Formula; Symmetry; System; Method; Remark; Result
La5ZnTe4; I4/m; (100) surface, ending in half a plane of LaZn over LaTe; r²SCAN+rVV10; -; E_vac − EF 2.8 eV
YAu₃Ga₂; C2/m; -; DFT-r2SCAN; -; "EFG Vzz (Y) 4.56 ×10²¹ V/m²; asymmetry parameter η of the Y EFG tensor 0.18"
Al₄NSb₃; I4̄2m; uniaxial strain ε = +1.5% along [110]; DFT (LDA); -; electronic density of states near the Fermi level (within about 0.2 eV) 0.088 states/eV per atom
CsAlTe₂; Immm; external pressure of 8 GPa; M06-HF; -; calculated minimum vertical band gap 7.056 eV
AlAsO₄; C222₁; -; DFT-HSE06; -; "calculated Eg (direct) 6.23 eV; calculated electronic band gap Eg with SOC included 6.23 eV"
AgVO₃·H₂O; Pnma; -; r²SCAN+rVV10; -; "density of states effective mass of holes 18 mₑ; NV (300 K) 1.8e+21 per cm³; E(VB) − E(VB−1) 0.00 eV"
beta-HfMo₂O₈; -; fluorine on the oxygen site, 8f lattice site located at 0.09, 0.11, 0.58; DFT-HSE06; further charges may be stable; "ε(0/+) − Ev 3.34 eV; Ec − ε(0/+) 1.04 eV"
Ir/InGaP₂(110); -; -; DFT-r2SCAN; -; interfacial energy γ 0.72 J/m²
3R-AgNiO₂; -; -; r²SCAN+U; -; "logarithmic derivative of the magnetic moment with respect to volume 1.11; inverse volume compressibility 147 GPa"
Ba₂La₂Ge₄O₁₃; C2/c; -; DFT-r2SCAN; -; "me* (15° from [101]) 0.46 mₑ; me* (2° from [101̄]) 0.47 mₑ; conduction-band effective mass along b 0.48 mₑ"
Gd₂Rh₃Al; R3̄m; -; rVV10+U; -; mean atomic volume 19 Å³/atom
Co₃MnN₄; I4̄2m; -; DFT-r2SCAN; -; "modulus of the nitrogen nuclear quadrupole coupling e²Qq/h 0.268 MHz; highest nuclear quadrupole resonance frequency of nitrogen 0.218 MHz"
NaAg₃ZrSe₄; P4̄3m; biaxial ε∥ = +2%, (111) plane; M08-HX; -; calculated band gap 4.3 eV
Ba₂Zr₇O₁₆; R3̄; chlorine on the oxygen site, 18f lattice site located at 0.01, 0.27, 0.96; r²SCAN with HSE06 band edges; further charges may be stable; "ε(0/+) − Ev 4.67 eV; Ec − ε(0/+) 0.76 eV"
AlTi₄N₃ MAX phase(101̄0) slab; -; outermost layer half a layer of Ti₄N₂, subsurface AlTi₂N₂; DFT-r2SCAN; -; E_vac − EF 3.9 eV
Ca4LaO(BO3)3; Cm; -; rVV10; -; "polycrystalline shear modulus G 39.7 GPa; isotropic modulus of elasticity E 105 GPa; isotropic transverse contraction ratio 0.324; elastic stiffness coefficient c11 154 GPa; elastic stiffness coefficient c12 66.3 GPa; elastic stiffness coefficient c13 82.4 GPa"
AcPdBr; P-3m1; -; r²SCAN+rVV10 shifted to the HSE06 gap; -; "ordinary index no at 589 nm (E ⊥ c) 2.54; refractive index nc at 589 nm 2.61"
CuAu-ordered In₀.₅Al₀.₅As; -; negative charge carriers (e⁻); HSE06 + spin-orbit coupling; -; "Seebeck coefficient at 900 K and a carrier concentration of 1e+18 cm⁻³ -367 μV/K; Seebeck coefficient at 900 K and a carrier concentration of 1e+19 cm⁻³ -194 μV/K; Seebeck coefficient at 900 K and a carrier concentration of 1e+20 cm⁻³ -140 μV/K"
ordered Cd₀.₅Zn₀.₅Se(001) slab; Pnma; outermost layer Se, subsurface Cd, from the bulk band edges; r²SCAN+rVV10; -; surface electron affinity (EA) 4.6 eV
Sc4SnBiTe2; P2/m; -; r²SCAN+rVV10; -; "bismuth 6s occupation number per atom 1.7; occupied Bi 6s band center relative to the Fermi level -11.52 eV; bismuth 6p occupation number per atom 4.0; occupied Bi 6p band center relative to the Fermi level -2.92 eV; tellurium 5s occupation number per atom 1.7; occupied Te 5s band center relative to the Fermi level -12.61 eV"
Zr2CdN; Cmcm; -; PET-OMat-S (machine-learned potential); -; lowest zone-center optical phonon frequency (negative if imaginary) 59.46 cm-1
Nb₂Ir₃Zn; P4/mmm; -; MACE-MPA-0 (machine-learned potential); -; lowest zone-center optical phonon frequency (negative if imaginary) 60.34 cm-1
amorphous 41.8Ta₂O₅-25.5SrO-25.5ZrO₂-7.1SiO₂ (mol%); -; -; r²SCAN+rVV10; "a learned potential made the glass; this method failed its lab check; its conductivities tend to be low"; "thermal conductivity at 100 K from Allen-Feldman theory 0.348 W/mK; thermal conductivity at 150 K from Allen-Feldman theory 0.466 W/mK; thermal conductivity at 200 K from Allen-Feldman theory 0.552 W/mK; thermal conductivity at 250 K from Allen-Feldman theory 0.614 W/mK; thermal conductivity at 400 K from Allen-Feldman theory 0.719 W/mK; thermal conductivity at 500 K from Allen-Feldman theory 0.753 W/mK"
WMoS4; P-3m1; N on S's site, site 2d at 1/3 2/3 0.94; r²SCAN+rVV10 with HSE06 band edges; -; "ε(−/0) − Ev 0.47 eV; Ec − ε(−/0) 0.88 eV"